KCuZrTe2Se in Cmcm; r²SCAN+rVV10; plasma energy 0.33 eV; RMS Fermi velocity 2.80 ×10⁵ m/s; minimum plasma frequency 0.12 eV; maximum plasma frequency 0.54 eV; ρ0λ along the best axis 571 ×10⁻¹⁶ Ω m²
BaNiNp2S4 in Cmcm; r²SCAN; Ni quadrupolar coupling magnitude 9.19 MHz; highest Ni NQR frequency 4.60 MHz
WMoO2S2 in Pmc21, (100) surface; r²SCAN+rVV10; surface energy σ 1.47 J m⁻²
Ba6P3N in R-3; r²SCAN+rVV10; shear modulus G 9.1 GPa; E 24.5 GPa; Poisson ratio 0.35; ρ 4.26 g/cm^3; bulk modulus (K) 25.0 GPa; elastic anisotropy index Aᵁ 1.7
Fe7Pt in I4/mmm; PBEsol; GH 88.78 GPa; Hill-averaged Young's modulus 231.3 GPa; C11 324.8 GPa; C12 92.86 GPa; C13 160.6 GPa; C33 280.6 GPa
SrY2Se4 in Cmcm; r²SCAN+rVV10; C44 24.7 GPa; C55 25.5 GPa; C66 43.8 GPa
RbAlSiO4 in I-4; PBEsol (remark: doubtful); mh* (harmonic average over directions) 1.939 m0
IrAgCu2Al4 in P3m1, neutral aluminum antisite on the copper site (AlCu) (13-fold site), 32-atom cell, from the pure elements; PBEsol; formation enthalpy 0.29 eV
antifluorite Li6CoO4, at 300 K; r²SCAN+U; cutoff frequency for 50% of the phonon heat transport 96 cm^-1; cutoff frequency for 90% of the phonon heat transport 305 cm^-1
SrPdP in P6_3/mmc; PBEsol (remark: without LO-TO splitting); highest optical phonon frequency at Γ 317 cm^-1
wurtz-stannite Cu2MgSiSe4, silicon-site phosphorus (PSi); r²SCAN with HSE06 band edges; zero-phonon transition energy for hole capture by the q = 0 defect 1.07 eV; Franck-Condon shift dFC for capture of a hole by a center of charge 0 0.24 eV; mean phonon energy Eph for capture of a hole by the 0 charge state 22 meV; lower limit of the Huang-Rhys parameter for hole capture at q = 0 10.6; classical barrier for nonradiative hole capture in charge state 0 0.73 eV; free-to-bound emission peak (radiative hole capture, initial q = 0) 0.83 eV
amorphous SrTiO3, Ba on Sr's site, mean over sites; HSE06 (remark: this method failed its lab check; a learned potential made the glass; the carrier often lies away from the defect); (0/-) level relative to the valence band maximum 4.05 eV; (0/-) level's depth below the conduction band minimum 0.75 eV
chalcopyrite BeSiN2 in I-42d, -1% biaxial strain in the (110) plane; HSE06+BSE; n_BSE(589 nm) 2.172
YAG (Y3Al5O12) in Ia-3d, Ti on Al's site, site 16a at 0 0 0; DD-RSH-CAM; zero-phonon transition energy for hole capture by the q = 0 defect 4.87 eV; Franck-Condon shift dFC for capture of a hole by a center of charge 0 1.30 eV; mean phonon energy Eph for capture of a hole by the 0 charge state 82 meV; lower limit of the Huang-Rhys parameter for hole capture at q = 0 15.9; classical barrier for nonradiative hole capture in charge state 0 2.45 eV; free-to-bound emission peak (radiative hole capture, initial q = 0) 3.57 eV
AgAlSiO4 in I-4; SevenNet-0+D3(BJ) (machine-learned potential); formation energy -2.34 eV per atom
CuAlSeS in I2_12_12_1; Boltzmann equation in r²SCAN; fraction of the phonon thermal conductivity carried by interband tunneling at 300 K (r2SCAN BTE) 2.39 %; maximum-to-minimum directional phonon thermal conductivity ratio at 300 K from the r²SCAN functional 1; lattice thermal conductivity along the least conductive direction at 300 K (r2SCAN) 5.00 W m⁻¹ K⁻¹; r2SCAN average phonon linewidth-to-frequency ratio at 300 K 2.7 %; κl,avg (300 K, phonon BTE, r2SCAN) 5.10 W m⁻¹ K⁻¹
Ca3Ag8Zn3 in Immm; r²SCAN; L* 91; a* 0.00; b* (CIELAB color) 3; C* value in CIELAB color space 3
La6MgGe2S14 in P3; r²SCAN; r.m.s. amplitude of thermal vibration of S along the c-axis at T = 298 K 0.094 angstrom; r.m.s. amplitude of thermal vibration of S transverse to the c-axis at T = 298 K 0.094 angstrom
ZrIr6Al5 (010) surface in Cmmm, 18.8 Å film; LDA; density of states within about 0.2 eV of the Fermi energy 0.442 states/eV per atom
Ti3Pt3Ge2Si in P-62m; PET-OMat-S (machine-learned potential); GH 56.41 GPa; Hill-averaged Young's modulus 152.5 GPa; C11 244.6 GPa; C12 142.5 GPa; C13 143.6 GPa; C33 202.1 GPa
Sr3RuO5 in C2/c; r²SCAN; average volume per atom 14.5 Å³/atom
CePtAl in Pnma; r²SCAN; main component Vzz of the EFG tensor at Al -1.11 ×10²¹ V/m²; Al quadrupolar coupling magnitude 3.94 MHz; highest Al NQR frequency 1.18 MHz
amorphous Zr69Si26Hf5 oxide; r²SCAN+rVV10 (remark: a learned potential made the glass); phonon heat capacity Cv(100 K) in the harmonic approximation 0.183 J/(g K); phonon heat capacity Cv(150 K) in the harmonic approximation 0.287 J/(g K); phonon heat capacity Cv(200 K) in the harmonic approximation 0.370 J/(g K); phonon heat capacity Cv(250 K) in the harmonic approximation 0.433 J/(g K); phonon heat capacity Cv(300 K) in the harmonic approximation 0.480 J/(g K); phonon heat capacity Cv(400 K) in the harmonic approximation 0.544 J/(g K)
ReNi5Al in P4/mmm; WC; calculated VBM–CBM gap 0.00 eV
MgP4 in P2_1/c; r²SCAN with HSE06 band edges; p-type doping limit above the VBM -0.65 eV; n-type doping limit (E_CBM − EF) -0.81 eV
CsAlO2 in Fd-3m, at 300 K; r²SCAN; upper cut-off frequency enclosing 50% of the integrated spectral thermal conductivity κ(ω) for 100 nm grains 180 cm^-1; upper cut-off frequency enclosing 90% of the integrated spectral thermal conductivity κ(ω) for 100 nm grains 416 cm^-1
cubic SiC2N4(110) with a tetragonal CuAlS2(110) overlayer; r²SCAN+rVV10; work of separation per unit area 0.58 J m⁻²; shortest interatomic distance across the interface 1.78 angstrom; dipole potential step across the interface 0.69 eV
La4Si2O7S3 in I4_1/amd; r²SCAN; formation energy -3.22 eV per atom
AuGaTe2 in P1, +1% biaxial strain in the (001) plane; rVV10 (remark: without LO-TO splitting); highest optical phonon frequency at Γ 217 cm^-1
K2Ta3Cl9 in C2/m; r²SCAN, of the electrons alone, at long wavelengths; optical refractive index 1.878; birefringence δ 0.019
Fr2NaYF6 in Fm-3m; HSE06; calculated VBM–CBM gap 8.58 eV
Y4SnPTe2 in P2/m; PBEsol+SOC; density of states within about 0.2 eV of the Fermi energy 0.341 states/eV per atom